DFT results

## BaZn intermetallic (Pm3̄m, cubic)
r²SCAN, harmonic, at constant volume results
lattice specific heat at 298 K in the harmonic approximation (r2SCAN): 49.4 J/(mol K)

## Ni₄RhGa₅ intermetallic (P4/mmm, tetragonal)
r²SCAN results
distance to the convex hull: 43 meV per atom
E_coh: 4.25 eV/atom
density of states at the Fermi level: 0.39 per eV per atom
γ_bare: 9.1 mJ/(mol K²)
ρ: 9.30 g/cm^3

## aluminum fluoride (AlF₃) (Im3̄, cubic)
r²SCAN results
phonon entropy at 50 K: 2.4 J/(mol K)
phonon entropy at 100 K: 12.4 J/(mol K)
phonon entropy at 200 K: 40.4 J/(mol K)
phonon entropy at 298 K: 66.8 J/(mol K)
phonon entropy at 600 K: 125.6 J/(mol K)
phonon entropy at 1000 K: 174.0 J/(mol K)
experiment: AlF3 (R-3c): standard entropy 66.44 J/(mol K) (298 K)

## bismuth palladium rhodium oxide (Bi₂Pd₃RhO₈) (P1̄, triclinic)
r²SCAN results
distance to the convex hull: 0.0 meV per atom
E_coh: 4.17 eV/atom
density of states at the Fermi level: 0.26 per eV per atom
γ_bare: 8.7 mJ/(mol K²)
ρ: 9.06 g/cm^3
formation enthalpy with spin-orbit coupling: -0.893 eV/atom

## strontium cerium nitride (SrCeN₂) (R3̄m, rhombohedral)
r²SCAN results
phonon entropy at 50 K: 8.0 J/(mol K)
phonon entropy at 100 K: 31.6 J/(mol K)
phonon entropy at 200 K: 76.8 J/(mol K)
phonon entropy at 298 K: 110.4 J/(mol K)
phonon entropy at 600 K: 175.6 J/(mol K)
phonon entropy at 1000 K: 225.6 J/(mol K)

## Cu2ZnMnTe4 (I-42m)
r²SCAN+rVV10 results
distance to the convex hull: 76 meV per atom
E_coh: 3.17 eV/atom
density of states at the Fermi level: 0.51 per eV per atom
γ_bare: 9.68 mJ/(mol K²)
ρ: 5.89 g/cm^3
formation enthalpy with spin-orbit coupling: -0.242 eV/atom

## Ba2CoB6O12 (R-3)
r²SCAN+U results
phonon entropy at 50 K: 27 J/(mol K)
phonon entropy at 100 K: 99 J/(mol K)
phonon entropy at 200 K: 235 J/(mol K)
phonon entropy at 298 K: 346 J/(mol K)
phonon entropy at 600 K: 607 J/(mol K)
phonon entropy at 1000 K: 840 J/(mol K)

## NbMoPt₆ intermetallic (P4/mmm, tetragonal)
PBEsol+DMFT results
Sommerfeld coefficient γ: 43.168 mJ/(mol K²)

## strontium aluminum tin silicide (Sr₃Al₂SnSi) (Imm2, orthorhombic)
r²SCAN results
distance to the convex hull: 15 meV per atom
E_coh: 3.46 eV/atom
density of states at the Fermi level: 0.28 per eV per atom
γ_bare: 4.69 mJ/(mol K²)
ρ: 3.67 g/cm^3
formation enthalpy with spin-orbit coupling: -0.536 eV/atom

## scandium uranium telluride (ScUTe₃) (Cmcm, orthorhombic)
r²SCAN+rVV10 results
distance to the convex hull: 0.0 meV per atom
E_coh: 4.83 eV/atom
density of states at the Fermi level: 0.14 per eV per atom
γ_bare: 1.70 mJ/(mol K²)
ρ: 7.39 g/cm^3
formation enthalpy with spin-orbit coupling: -1.255 eV/atom

## Ta2Be17 (R-3m)
r²SCAN results
distance to the convex hull: 0.0 meV per atom
E_coh: 4.43 eV/atom
density of states at the Fermi level: 0.19 per eV per atom
γ_bare: 8.4 mJ/(mol K²)
ρ: 5.14 g/cm^3
formation enthalpy with spin-orbit coupling: -0.194 eV/atom
experiment: density 5.041 g/cm³ (X-ray density)

## Heusler TiCo₂Al (Fm3̄m, cubic)
PBEsol+DMFT results
Sommerfeld coefficient γ: 18.528 mJ/(mol K²)